Calculations on barium silver neptunium sulfide (Ba2Ag2NpS5) (C2/m, No. 12) (at a temperature of 300 K) with r2SCAN+rVV10 yield a median group velocity vg of the heat carriers in the direction of maximum thermal conductivity of 1.4 km/s and a median τph (heat carriers, highest-κ direction) of 8.2 ps.

With r2SCAN+U, we obtain for magnesium manganese oxide (MgMn3O7) (R-3, No. 148) (at a temperature of 600 K) a median group velocity vg of the heat carriers in the direction of maximum thermal conductivity of 4.0 km/s and a median τph (heat carriers, highest-κ direction) of 10 ps.

With r2SCAN, we obtain for sternbergite (AgFe2S3) (Cmce) (at 300 K) a median velocity of phonons carrying heat along the worst-conducting direction of 1.3 km/s and a median lifetime of heat-carrying phonons along the direction of lowest thermal conductivity of 37 ps.

With r2SCAN, we obtain for ScSeS (C2/m, No. 12) (at a temperature of 600 K) a median velocity of phonons carrying heat along the worst-conducting direction of 1.6 km/s and a median lifetime of heat-carrying phonons along the direction of lowest thermal conductivity of 12 ps.

With r2SCAN, we obtain for Ba2CdB6O12 (R-3, No. 148) (at a temperature of 300 K) a κ-weighted median phonon speed of 2.7 km/s.

With r2SCAN, we obtain for bismuth aluminum sulfide (BiAl2S4) (P4/nnc, No. 126) (at a temperature of 600 K) a median group velocity vg of the heat carriers in the direction of maximum thermal conductivity of 2.4 km/s and a median τph (heat carriers, highest-κ direction) of 4.2 ps.

Calculations on high-pressure monoclinic NbS3 (at a temperature of 600 K) with r2SCAN+rVV10 yield a median velocity of phonons carrying heat along the worst-conducting direction of 1.7 km/s and a median lifetime of heat-carrying phonons along the direction of lowest thermal conductivity of 26 ps.

With r2SCAN+U, we obtain for MnV(PO4)2F2 (P-1, No. 2) (at a temperature of 300 K) a median group velocity vg of the heat carriers in the direction of maximum thermal conductivity of 2.8 km/s and a median τph (heat carriers, highest-κ direction) of 5.9 ps.